Within r2SCAN+D4, Li3CuTiS4 in P6_3mc is found to have a unit-cell volume of 332.8 Å³ and a number of formula units Z of 2.
Within r2SCAN, C36 ScFe2 is found to have a unit-cell volume of 349.2 Å³ and a number of formula units Z of 8.
Mg3Cu6AlGa2 in C2/m was studied in PET-OMAD-S (machine-learned potential), where its unit-cell volume (24 atoms) equals 331.9 Å³.
IrPd2NiSi4 in Pm was studied in PET-OMat-S (machine-learned potential), where its unit-cell volume equals 113.9 Å³ and its number of atoms in the cell equals 8.
Hf2ZnAl in Amm2 was studied in r2SCAN, where its unit-cell volume (8 atoms) equals 147.9 Å³.
Br3F in Cmc2_1 was studied in rev-vdW-DF2, where its unit-cell volume (Z = 4) equals 434.1 Å³ and its volume per atom equals 27.13 Å³.
MgTi4N5 in R-3m was studied in r2SCAN, where its unit-cell volume (hexagonal axes, Z = 3) equals 287.4 Å³ and its volume per atom equals 9.580 Å³.
ThZr3O8 in P-42m was studied in r2SCAN, where its unit-cell volume (Z = 1) equals 147.5 Å³.
Within r2SCAN, ZnPoF6 in R-3 is found to have a unit-cell volume (hexagonal axes) of 355.4 Å³ and a number of formula units Z of 3.
Ba2CdAsP in Cmc2_1 was studied in r2SCAN+rVV10, where its unit-cell volume (20 atoms) equals 625.4 Å³ and its volume per atom equals 31.27 Å³.
Ba2MgPd4Bi3 in P-4m2 was studied in r2SCAN+rVV10, where its unit-cell volume equals 252.2 Å³ and its number of atoms in the cell equals 10.
Within PET-MAD-S 1.6 (machine-learned potential), PbMg4SeTe4 in R3m is found to have a unit-cell volume (hexagonal axes, Z = 3) of 1032 Å³.
Within PBE, CuZrN2 in R-3m is found to have a unit-cell volume (hexagonal axes) of 134.1 Å³, a number of formula units Z of 3 and a volume per atom of 11.17 Å³.
U4ReOsAl6 in P-3m1 was studied in PBEsol, where its unit-cell volume (12 atoms) equals 211.6 Å³.
Sr2Bi3FeO12 in C2/m was studied in r2SCAN, where its unit-cell volume (72 atoms) equals 1086 Å³.
Within optPBE-vdW, ordered Ba0.75Sr0.25CuO2 in Cm is found to have a unit-cell volume of 526.8 Å³ and a number of atoms in the cell of 32.
CsLiCdTeSe in C2221 was studied in SOGGA, where its unit-cell volume (20 atoms) equals 596.9 Å³.
TlSr2Nb3O10 in P4/mmm was studied in r2SCANh, where its unit-cell volume equals 232.8 Å³ and its number of atoms in the cell equals 16.
Within r2SCAN, Ca2SiO4 in P-42m is found to have a unit-cell volume of 111.4 Å³ and a number of formula units Z of 1.
Within r2SCAN, Ca2Pt8Si in Amm2 is found to have a unit-cell volume of 399.3 Å³ and a number of formula units Z of 2.
Y2Pt3PdSn2 in P3m1 was studied in PBEsol, where its unit-cell volume equals 157.6 Å³ and its number of formula units Z equals 1.
Within r2SCAN+rVV10, TlTcCl4 in P-1 is found to have a unit-cell volume of 316.4 Å³ and a number of formula units Z of 2.
Within LDA, antiperovskite Lu3AlC is found to have a unit-cell volume of 99.12 Å³ and a number of atoms in the cell of 5.
Sb2O2S in I4/mmm was studied in r2SCAN, where its unit-cell volume (Z = 2) equals 160.6 Å³.
Rb2MgH4 in I4/mmm was studied in PBEsol, where its unit-cell volume equals 236.6 Å³ and its number of formula units Z equals 2.
Within MACE-MPA-0 (machine-learned potential), HfNbCN in R3m is found to have a unit-cell volume (hexagonal axes) of 138.3 Å³, a number of atoms in the cell of 12 and a volume per atom of 11.53 Å³.
Within r2SCAN, NbRu5Al4 in P4/mmm is found to have a unit-cell volume of 138.5 Å³ and a number of atoms in the cell of 10.
ZrSnSSe3 in Cm was studied in HSE06+D3(BJ), where its unit-cell volume equals 286.9 Å³ and its number of formula units Z equals 2.
Within r2SCAN, Pt5Au in Pmmn is found to have a unit-cell volume (12 atoms) of 187.8 Å³ and a volume per atom of 15.65 Å³.
TiAl2Si2 in P-3m1 was studied in r2SCAN, where its unit-cell volume (5 atoms) equals 84.39 Å³ and its volume per atom equals 16.88 Å³.
YHf2Al6 in P6/mmm was studied in r2SCAN, where its unit-cell volume equals 165.7 Å³ and its number of formula units Z equals 1.
WCrPd6 in Pmm2 was studied in PBEsol, where its unit-cell volume equals 115.0 Å³ and its number of formula units Z equals 1.